Calculated properties

We ran r2SCAN on a (100) slab of Au<sub>2</sub>O<sub>3</sub> (gold oxide) (Fdd2) and found that its surface energy σ is 1.5 J/m².
When a (100) slab of MnNiCu<sub>2</sub> intermetallic (I4/mmm) (5.3 Å thick) is calculated with HSE12s (remark: doubtful: it includes the strain energy of another functional's geometry), the surface energy σ is 1.3 J/m².
We ran r²SCAN+U on the (101) surface of Sr2MnTeO6 (I4/m) (ending in half a plane of Mn over O) and found that its surface energy σ is 1.2 J/m².
When a (010) slab of Pt<sub>3</sub>Pd<sub>2</sub>Ga intermetallic (C2/m) (12.5 Å thick) is calculated with PET-MAD-S 1.6 (machine-learned potential), the surface energy σ is 1.8 J/m².
When a (10-11) slab of BiPaO<sub>4</sub> (bismuth protactinium oxide) (R-3m) is calculated with r2SCAN, the surface energy σ is 0.8 J/m².
We ran r2SCAN on InCuIr<sub>2</sub>Hf<sub>3</sub>Sb<sub>2</sub>(011) surface (Imm2) (remark: may be polar) and found that its surface energy σ is 1.9 J/m².
When a (110) slab of TaMn<sub>2</sub>B<sub>4</sub> (tantalum manganese boride) (Immm) is calculated with r2SCAN, the surface energy σ is 2.5 J/m².
When Na<sub>3</sub>SeS<sub>2</sub>(11-20) surface (P321) is calculated with r²SCAN+rVV10, the surface energy σ is 0.4 J/m².
We ran PBEsol on a (041) slab of La<sub>2</sub>MgCo<sub>2</sub> intermetallic (Cmmm) and found that its surface energy σ is 0.9 J/m².
We ran r2SCAN on Al<sub>2</sub>GaZn<sub>4</sub>Au<sub>3</sub>Li<sub>10</sub>As<sub>10</sub>(021) surface (C2) and found that its surface energy σ is 0.6 J/m².
When a (710) slab of V<sub>3</sub>W<sub>6</sub>Mo<sub>2</sub> intermetallic (C2/m) is calculated with r2SCAN, the surface energy σ is 3.5 J/m².
We ran r²SCAN+rVV10 on the (111) surface of CdTa2O6 (Pbcn) (remark: perhaps lowered by a distortion) and found that its surface energy σ is 1.3 J/m².
When a (100)-oriented InNi₄Tm surface (F4̄3m, cubic) (half a plane of Tm termination above 2 Ni) is calculated with r2SCAN, the surface energy σ is 1.8 J/m².
We ran PET-OMat-S (machine-learned potential) on a (11-20) slab of Cr<sub>2</sub>C (chromium carbide) (R-3m) (5.5 Å thick) and found that its surface energy σ is 3.1 J/m².
When the (100) surface of Cu2SeBr (I-42d) is calculated with r²SCAN+rVV10, the surface energy σ is 0.4 J/m².
We ran r²SCAN+D4 on Ga<sub>3</sub>In<sub>2</sub>AsSb<sub>4</sub>(010) surface (Imm2) (4.4 Å thick) (remark: doubtful: it includes the strain energy of another functional's geometry) and found that its surface energy σ is 0.5 J/m².
We ran r2SCAN on the (010) surface of SrCaTiO4 (Pbcm) (remark: perhaps lowered by a distortion) and found that its surface energy σ is 0.9 J/m².
We ran r²SCAN+rVV10 on the (011) surface of LaCuTe2 (P21/c) and found that its surface energy σ is 0.5 J/m².
We ran r2SCAN on the (001) surface of Cu2HgSiSeS3 (Cm) and found that its surface energy σ is 0.3 J/m².
We ran r2SCAN on a (100) slab of Sr<sub>7</sub>AgPd<sub>24</sub>O<sub>32</sub> (strontium silver palladium oxide) (Im-3) and found that its surface energy σ is 1.8 J/m².
We ran r2SCAN on a (10-11) slab of ScHf<sub>2</sub>N<sub>3</sub> (scandium hafnium nitride) (P6<sub>3</sub>mc) and found that its surface energy σ is 2.1 J/m².
We ran r²SCAN+rVV10 on delta-AlO<sub>2</sub>H(010) surface (Pmn2<sub>1</sub>) and found that its surface energy σ is 0.9 J/m². When AlO2H (boehmite, Cmcm) is measured, the mean surface energy is 0.5 J/m² (surface enthalpy).
When the (301) surface of Pt4Au5 (I4/mmm) is calculated with r2SCAN, the surface energy σ is 1.2 J/m².
When a (11-1) slab of SrCaCoN<sub>2</sub> (strontium calcium cobalt nitride) (C2/m) is calculated with r2SCAN, the surface energy σ is 0.8 J/m².